Calculated properties

With HSE06, we obtain for Co_W in amorphous WO₃ (average over sites) (remark: this method failed its lab check; a learned potential made the glass) a (0/1−) level relative to the valence band maximum of 2.29 eV, a (0/1−) level's depth below the conduction band minimum of 1.47 eV, a (2−/3−) level relative to the valence band maximum of 1.84 eV, a (2−/3−) level's depth below the conduction band minimum of 1.93 eV, a (3−/4−) level relative to the valence band maximum of 2.74 eV and a (3−/4−) level's depth below the conduction band minimum of 1.03 eV. Calculations on RbTa3O6(TeO3)2 (space group Pbcm) with r2SCAN yield a Vzz at the Rb nucleus of 3.11 ×10²¹ V/m², a quadrupole asymmetry parameter for rubidium of 0.72, a modulus of the rubidium nuclear quadrupole coupling e²Qq/h of 10.1 MHz, a highest Rb NQR frequency of 5.44 MHz, a Vzz at the Te nucleus of -45.6 ×10²¹ V/m² and a quadrupole asymmetry parameter for tellurium of 0.09. Calculations on CsCu₂Sc₃Se₆ (space group C2/m) with r2SCAN yield a calculated lowest direct bandgap of 1.09 eV. With optB88-vdW+SOC, we obtain for RbIr₂As₂ (space group I4/mmm) a near-Fermi-level density of states (DOS, window half-width ≈ 0.4 eV) of 0.323 states/eV per atom. Calculations on BaScSe2F (space group P4/mmm) with r2SCAN yield an isochoric specific heat capacity (298 K) of 0.326 J g⁻¹ K⁻¹. With r2SCAN+rVV10, we obtain for C₁₁H₁₃ClN₂O₂ (space group P2₁) an enthalpy of formation of -0.29 eV per atom. Calculations on LaMg₃Co₈ (space group R3m) with r2SCAN yield a Vzz at the La nucleus of -4.98 ×10²¹ V/m², a quadrupole asymmetry parameter for lanthanum of 0.00, a modulus of the lanthanum nuclear quadrupole coupling e²Qq/h of 24.8 MHz and a highest La NQR frequency of 5.31 MHz. With r2SCAN, we obtain for K₃B₅O₈(OH)₂ (space group Fdd2) an avg. Bader vol. (K) of 20.4 Å3, an avg. Bader vol. (H) of 1.1 Å3, an avg. Bader vol. (B) of 1.6 Å3 and an avg. Bader vol. (O) of 18.2 Å3. With r2SCAN+rVV10, we obtain for CuMgO₂ (space group Cmme) a density ρ of 5.33 g/cm³, an energy relative to competing phases of 32 meV/atom and a cohesive energy of 4.79 eV per atom. With r2SCAN, we obtain for Sr₂IrIn₆ (space group P-3m1) an average imaginary part of the interband relative permittivity (800–2500 nm) of 54. With r2SCAN, we obtain for ThCu2Sn2 (space group P4/nmm) an enthalpy of formation of -0.37 eV per atom. With r2SCAN, we obtain for ZrIr₄Zn₂Sn (space group P4/mmm) an interband part of Im ε(ω) at a photon energy of 3 eV of 18 and an interband part of Im ε(ω) at a photon energy of 5 eV of 11. With r2SCAN+SOC, we obtain for ErAgSn (space group P6₃mc) (remark: The undoped crystal's own electrons and holes change the coefficient by 10 μV/K or more up to 10²⁰ per cm³ at 300 K, up to 10²⁰ at 600 K and up to 10²¹ at 900 K, and the second set's often at heavier doping and lower temperature too. Those values, of which some even have their sign reversed, hang on the overlap, and on giving electrons and holes the same relaxation time. r2SCAN can close a real gap. In the DFT code and without spin-orbit coupling, HSE06 gives these bands no gap) an undoped Seebeck coefficient at 300 K in the density-of-states scattering model of 5 μV/K, an undoped Seebeck coefficient at 600 K in the density-of-states scattering model of 10 μV/K and an undoped Seebeck coefficient at 900 K in the density-of-states scattering model of 11 μV/K. With r2SCAN, we obtain for Ca₂Au₃In₄Ge₂ (space group Cmmm) a lightness in the CIE L*a*b* color space of 80, a CIELAB a* (+ red, − green) of -2, a color parameter b* of -2 and a colour coordinate C* (CIELAB) of 3. Calculations on LaYPdGa (space group Amm2) with r2SCAN yield a Vzz at the Pd nucleus of 14.8 ×10²¹ V/m², a quadrupole asymmetry parameter for palladium of 0.91, a modulus of the palladium nuclear quadrupole coupling e²Qq/h of 236 MHz, a highest Pd NQR frequency of 63.3 MHz, a Vzz at the Ga nucleus of -1.38 ×10²¹ V/m² and a quadrupole asymmetry parameter for gallium of 0.74. Calculations on TlNbOBr₄ (space group C2) (at T = 300 K) with r2SCAN+rVV10 yield a phonon frequency below which 50% of the heat is carried of 163 cm^-1 and a phonon frequency below which 90% of the heat is carried of 809 cm^-1. Calculations on Ca2LiGa3Al4 (space group P-4m2) with HSE12s yield a near-Fermi-level density of states (DOS, window half-width ≈ 0.2 eV) of 0.188 states/eV per atom. Calculations on Pd₄Cu₃Al₂ (space group P-3m1) with r2SCAN yield an enthalpy of formation of -0.54 eV per atom. Calculations on CaNi2B (space group P6222) with r2SCAN yield an interband part of Im ε(ω) at a photon energy of 3 eV of 9.0 and an interband part of Im ε(ω) at a photon energy of 5 eV of 5.3. With r2SCAN+rVV10, we obtain for CsSrTaS₄ (space group P2₁/m) an E_hull of 0.0 meV/atom, a cohesive energy of 5.04 eV per atom, a density ρ of 4.06 g/cm³ and a formation energy with SOC of -1.698 eV per atom. With HSE06, we obtain for Hf3Zr4TaN8 (space group R-3m) a near-Fermi-level density of states (DOS, window half-width ≈ 0.4 eV) of 0.275 states/eV per atom. Calculations on Ta₄AsP₇ (space group P1) with HISS yield an enthalpy of mixing ΔH_mix from the C2/m end members TaP₂ and TaAs₂ of 7.052 meV/atom. Calculations on Ti2Ta4W (space group P-1) with r2SCAN yield a ħω_p of 4.47 eV, a square root of the mean-square Fermi velocity of 3.51 ×10⁵ m/s, a resistivity–mean free path product (ρλ) of 9.38 ×10⁻¹⁶ Ω m², a smallest intraband plasma frequency of 4.23 eV, a maximum plasma frequency of 4.67 eV and a ρλ product along the best axis of 8.46 ×10⁻¹⁶ Ω m². With r2SCAN, we obtain for ErMoO₄Br (space group P-1) a nearest-neighbour bond length d(Mo–O) of 1.74 angstrom, a nearest-neighbour bond length d(Er–O) of 2.22 angstrom and a nearest-neighbour bond length d(Er–Br) of 2.86 angstrom. With HSE06+SOC, we obtain for CB electrons in foordite (tin niobate) a S at carrier concentration 1e+18 cm⁻³ and T = 600 K of -757 μV/K, a S at carrier concentration 1e+19 cm⁻³ and T = 600 K of -558 μV/K, a S at carrier concentration 1e+20 cm⁻³ and T = 600 K of -360 μV/K and a S at carrier concentration 1e+21 cm⁻³ and T = 600 K of -166 μV/K. With HSE06, we obtain for LiPm₂FeO₆ (space group R-3) (remark: 4f levels left out) a calculated lowest direct bandgap of 2.73 eV. Calculations on CeIn₂ (space group Imma) with r2SCAN yield a Vzz at the In nucleus of 7.55 ×10²¹ V/m², a quadrupole asymmetry parameter for indium of 0.27, a modulus of the indium nuclear quadrupole coupling e²Qq/h of 141 MHz and a highest In NQR frequency of 23.4 MHz. Calculations on Mg3CuAg2 (space group P4/mmm) with r2SCAN+SOC yield an enthalpy of formation of -0.15 eV per atom. With MS-B86bl, we obtain for AgAuC₂O₆ (space group R-3) (superlattice with 1/1 periodicity) (remark: doubtful: the average over energy may be far from the value at the Fermi level itself, and can even change the other way) a near-Fermi-level density of states (DOS, window half-width ≈ 0.4 eV) of 0.491 states/eV per atom. Calculations on FePd₈ (space group I4/mmm) with r2SCAN yield a logarithmic volume derivative of the magnetic moment of 0.36 and a bulk modulus of elasticity of 185 GPa. With r2SCAN, we obtain for Cu₂ScAlO₄ (space group P-3m1) (at T = 600 K) a median heat-carrier MFP of 15 nm, a median group speed of heat-conducting phonon modes of 4.2 km s⁻¹ and a median lifetime of heat-carrying phonons of 3.5 ps. With an estimate of Ce³⁺'s light (r2SCAN+U ΔSCF and a learned potential's force constants), we obtain for orthorhombic perovskite lanthanum scandate a predicted Stokes shift ΔS of the Ce³⁺ activator of 0.54 eV and an estimated FWHM of each of the two Ce³⁺ emission bands at 300 K of 291 meV.